PET-OMat-S (machine-learned potential) gives Ca4Tl4S4Br3Cl (R3m) (remark: doubtful: it includes the strain energy of another functional's geometry) a mixing enthalpy with respect to R3m CaTlSCl and R3m CaTlSBr of 0.005 meV/atom.